r2SCAN meta-GGA predicts that S1 Se2 Sr3 (space group P-3m1) has a volume of the unit cell (Z = 1) of 178.9 Å³ and a volume per atom of 29.81 Å³. HSE06 hybrid DFT predicts that rhombohedral lead metaniobate (space group R3m) has a conventional cell volume (hexagonal axes) of 1125 Å³, a number of atoms in the cell of 81 and a volume per atom of 13.89 Å³. PET-OMat-S (machine-learned potential) gives indium antimonide a unit cell volume of 292.0 Å³, a number of formula units Z of 4 and a volume per atom of 36.50 Å³. r2SCAN meta-GGA predicts that C2 Ta1 Ti2 (space group Fddd) has a unit cell volume (80 atoms) of 985.6 Å³. HSEsol gives CdZnPN3 (space group P21) a unit cell volume of 134.8 Å³ and a number of formula units Z of 2. r2SCAN meta-GGA predicts that Bi5 In1 Sr2 (space group Cmmm) has a cell volume V (16 atoms) of 507.2 Å³. MACE-MPA-0 (machine-learned potential) predicts that Bh CoPt (space group P-6m2) has a volume of the unit cell of 27.42 Å³ and a number of atoms in the cell of 2. PBE+U predicts that CsRbCrF6 (space group Cmcm) has a unit cell volume of 664.6 Å³ and a number of atoms in the cell of 36. EAM (force field) predicts that Ta3 Ti1 (space group R-3m) has a cell volume (hexagonal axes, Z = 3) of 214.9 Å³ and a volume per atom of 17.91 Å³. r2SCAN meta-GGA gives Pd3 Si4 Sr2 Zn1 (space group P-4m2) a unit cell volume (10 atoms) of 185.5 Å³ and a volume per atom of 18.55 Å³. r2SCAN meta-GGA predicts that Ag1 Ga6 Zn1 (space group P4/mmm) has a unit cell volume (8 atoms) of 137.7 Å³. r2SCAN meta-GGA predicts that Al2 In3 P3 Sb2 (space group Cm) has a volume of the conventional unit cell (20 atoms) of 535.4 Å³. PBE+D3(BJ) gives tin tetrachloride (space group P2/c) a conventional cell volume of 272.1 Å³ and a number of atoms in the cell of 10. DFT-LDA gives Ca2 Cu4 Se1 Te3 (space group Cm) a volume of the unit cell (20 atoms) of 429.8 Å³. SevenNet-0 (machine-learned potential) gives Ni1 Sc5 (space group P-1) a unit-cell volume of 130.5 Å³ and a number of formula units Z of 1. r2SCAN meta-GGA predicts that Fe1 Pd4 Pt3 (space group I4/mmm) has a unit cell volume of 237.1 Å³ and a number of atoms in the cell of 16. r2SCAN meta-GGA gives CaPbSeS (space group P4mm) a unit cell volume (8 atoms) of 212.4 Å³. DFT (PBEsol) gives Al1 Ni1 O3 (space group R-3) a cell volume (hexagonal axes) of 263.0 Å³ and a number of atoms in the cell of 30. r2SCAN meta-GGA gives Nb1 O6 Pb2 Y1 (space group Fm-3m) a unit-cell volume (40 atoms) of 585.8 Å³ and a volume per atom of 14.65 Å³. MACE-MPA-0+D3(BJ) (machine-learned potential) predicts that As1 Ga1 In5 P2 Sb3 (space group Pm) has a cell volume of 355.5 Å³ and a number of formula units Z of 1. r2SCAN+U gives monoclinic lutetium nickelate a cell volume V of 205.6 Å³ and a number of atoms in the cell of 20. PET-OMAD-S (machine-learned potential) gives anticotunnite magnesium silicide a volume of the unit cell (12 atoms) of 232.2 Å³. r2SCAN meta-GGA gives Cu1 Na3 O12 Sb2 Ta2 (space group P4_2/n) a unit-cell volume (40 atoms) of 452.8 Å³. SevenNet-0 (machine-learned potential) gives Al3 N4 Sc1 (space group P3m1) a unit cell volume (16 atoms) of 184.5 Å³. r2SCAN+rVV10 predicts that thallium(III) chloride (space group C2/m) has a volume of the unit cell (Z = 4) of 442.6 Å³. r2SCAN meta-GGA predicts that Ga5 Mn1 Sc3 (space group Amm2) has a cell volume V (Z = 2) of 318.1 Å³ and a volume per atom of 17.67 Å³. MS-B86bl predicts that Pt6Al5In3Si (space group R3) has a volume of the unit cell (hexagonal axes) of 772.6 Å³, a number of formula units Z of 3 and a volume per atom of 17.17 Å³. PET-OMAD-S (machine-learned potential) gives Al3 Ba1 Mg1 (space group I-4m2) a unit cell volume (Z = 2) of 244.6 Å³ and a volume per atom of 24.46 Å³. PET-OMat-S (machine-learned potential) predicts that P4 Sn3 (space group P6_3/m) has a unit cell volume (Z = 2) of 420.0 Å³ and a volume per atom of 30.00 Å³. PET-MAD-S 1.6 (machine-learned potential) gives BaIr2Bi2 (space group I4/mmm) a unit cell volume (Z = 2) of 267.4 Å³. r2SCAN+rVV10 gives Cd2 Mg1 S3 (space group Cmc2_1) a unit-cell volume (24 atoms) of 579.6 Å³. r2SCAN meta-GGA gives Ca2BiTaO6 (space group P4/mmm) a volume of the unit cell (10 atoms) of 149.2 Å³ and a volume per atom of 14.92 Å³.